Simulation summary

With r2SCAN+U, we obtain for TiRuO4 (I41md) a magnetic moment per formula unit of 0.00 μB. With r2SCAN, we obtain for AuTi15O32 (P-1) a magnetic moment of 0.00 μB/formula unit. With r2SCAN, we obtain for Ti2Mn4Ga3 (C2/m) a total magnetic moment of 0.00 μB per formula unit. With rev-vdW-DF2, we obtain for MoVSe4 (P-6m2) a net moment of 0.86 μB/formula unit. With HSE06+D3, we obtain for In2S5 (#15) a net moment m per formula unit of 0.00 μ_B. With r2SCAN+rVV10, we obtain for Sr4Bi3 (#220) a total magnetic moment of 0.00 μB per formula unit. With r2SCAN, we obtain for Fe3Co3Pt2 (#99) (remark: another spin order may be lower) a total spin moment per formula unit of 15.19 μB. Calculations on BaMn2Sb2 (I4/mmm) with r2SCAN (remark: not the ground state) yield a total spin moment of 8.19 μB/formula unit. Calculations on Fe2Al5 (#194) with r2SCAN yield a total spin moment of 0.00 μB/formula unit. With r2SCAN+rVV10, we obtain for Hf3TiGe7TcF32 (#8) (remark: the magnetic order is undecided) a net magnetic moment of 5.00 μB/formula unit. Calculations on Ta3W2In (#63) with r2SCAN yield a total magnetic moment of 0.00 μB per formula unit. Calculations on K2ScCrO4 (#10) with r2SCAN+U yield a total magnetic moment of 0.00 μB per formula unit.